{"compound": "InLuN2", "space_group": "No. 141", "method": "PET-OMAD-S (machine-learned potential)", "minimum optical phonon frequency ω_min at the Γ point (imaginary modes negative) [cm-1]": 122.7, "linear CTE α_avg (300 K) [×10⁻⁶ K⁻¹]": 18.81, "linear thermal expansion coefficient perpendicular to the c axis at 300 K [×10⁻⁶ K⁻¹]": 18.97, "linear thermal expansion coefficient parallel to the c axis at 300 K [×10⁻⁶ K⁻¹]": 18.50, "Grüneisen constant γ at 300 K": 3.044, "heat capacity C_p at 300 K [J/(mol K)]": 87.52}
{"compound": "LaIrC2", "space_group": "Amm2", "method": "DFT (r2SCAN)", "ΔE_hull [meV atom⁻¹]": 46, "E_coh [eV per atom]": 6.96, "Fermi-level density of states [per eV per atom]": 0.17, "Sommerfeld constant without mass enhancement [mJ/(mol K²)]": 1.56, "D_calc [g cm⁻³]": 9.70, "formation energy with SOC [eV per atom]": -0.379}
{"compound": "Sn2AgTeSe2", "space_group": "No. 36", "method": "r2SCAN+rVV10", "ΔE_hull [meV atom⁻¹]": 116, "E_coh [eV per atom]": 3.23, "Fermi-level density of states [per eV per atom]": 0.41, "Sommerfeld constant without mass enhancement [mJ/(mol K²)]": 5.76, "D_calc [g cm⁻³]": 6.18, "formation energy with SOC [eV per atom]": -0.227}
{"compound": "IrLaO3", "space_group": "No. 62", "method": "r2SCAN, quasi-harmonic to first order, at constant pressure, with the electrons' part, if any", "C_p(300 K) from r2SCAN [J/(mol K)]": 102.0}
{"compound": "HfZrGe2O8", "space_group": "I-4", "method": "PET-OMAD-S (machine-learned potential)", "linear CTE α_avg (300 K) [×10⁻⁶ K⁻¹]": 4.906, "Grüneisen constant γ at 300 K": 1.109, "heat capacity C_p at 300 K [J/(mol K)]": 219.1, "S_298.15 [J/(mol K)]": 199.9}
{"compound": "Zn6NbTa", "space_group": "No. 123", "method": "PBEsol+DMFT", "electronic specific heat coefficient C_el/T [mJ/(mol K²)]": 6.368}
{"compound": "PdPt", "space_group": "No. 59", "method": "PBEsol+DMFT", "electronic specific heat coefficient C_el/T [mJ/(mol K²)]": 9.692}
{"compound": "CdSnSb2", "space_group": "I-42d", "method": "r2SCAN+rVV10", "heat capacity at 50 K and constant volume [J/(mol K)]": 47.6, "heat capacity at 100 K and constant volume [J/(mol K)]": 77.6, "heat capacity at 200 K and constant volume [J/(mol K)]": 93.2, "heat capacity at 298 K and constant volume [J/(mol K)]": 96.8, "heat capacity at 600 K and constant volume [J/(mol K)]": 98.8, "heat capacity at 1000 K and constant volume [J/(mol K)]": 99.6}
{"compound": "amorphous B63H18N12C7 at 1.759 g/cm³", "method": "r2SCAN+rVV10", "remark": "a learned potential made the glass", "vibrational entropy (300 K) [k_B per atom]": 0.824, "vibrational zero-point energy [meV atom⁻¹]": 157}
{"compound": "Sr2Mg12Pb7", "space_group": "P-3", "method": "ab initio molecular dynamics (r2SCAN, at a learned potential's melting point)", "latent heat of fusion (AIMD) [kJ/mol]": 363, "volume expansion on melting ΔV/V_s [%]": 6.8, "solid-phase volume V_s at the calculated T_m (AIMD) [A^3/atom]": 28.48, "density ρ in the molten state at the predicted melting temperature (ab initio MD) [g cm⁻³]": 4.98, "AIMD density of states at the Fermi level of the liquid at the calculated melting point [per eV and atom]": 0.43}
{"compound": "In2Se5", "space_group": "No. 87", "method": "DFT (r2SCAN)", "S_298.15 [J/(mol K)]": 289.45}
{"compound": "Rh6Cr5As", "space_group": "No. 71", "method": "DFT (r2SCAN)", "ΔE_hull [meV atom⁻¹]": 0.0, "E_coh [eV per atom]": 4.66, "Fermi-level density of states [per eV per atom]": 0.61, "Sommerfeld constant without mass enhancement [mJ/(mol K²)]": 17.2, "D_calc [g cm⁻³]": 9.64}
{"compound": "CuMn4Hf5", "space_group": "No. 123", "system": "-2.4% uniaxial strain parallel to [110]", "method": "PBEsol+DMFT", "electronic specific heat coefficient C_el/T [mJ/(mol K²)]": 43.67}
{"compound": "Sr4N2S", "space_group": "No. 63", "method": "DFT (r2SCAN)", "phonon entropy at 50 K [J/(mol K)]": 24.5, "phonon entropy at 100 K [J/(mol K)]": 78.4, "phonon entropy at 200 K [J/(mol K)]": 167.3, "phonon entropy at 298 K [J/(mol K)]": 228.9, "phonon entropy at 600 K [J/(mol K)]": 345.8, "phonon entropy at 1000 K [J/(mol K)]": 434.0}
{"compound": "Sb8S9", "space_group": "No. 166", "method": "r2SCAN+rVV10", "ΔE_hull [meV atom⁻¹]": 79, "E_coh [eV per atom]": 3.15, "Fermi-level density of states [per eV per atom]": 0.03, "Sommerfeld constant without mass enhancement [mJ/(mol K²)]": 1.0, "D_calc [g cm⁻³]": 4.85, "formation energy with SOC [eV per atom]": -0.193}
{"compound": "Bi2Rh2Ca", "space_group": "No. 11", "method": "DFT (r2SCAN)", "ΔE_hull [meV atom⁻¹]": 103, "E_coh [eV per atom]": 3.91, "Fermi-level density of states [per eV per atom]": 0.60, "Sommerfeld constant without mass enhancement [mJ/(mol K²)]": 7.05, "D_calc [g cm⁻³]": 9.39, "formation energy with SOC [eV per atom]": -0.349}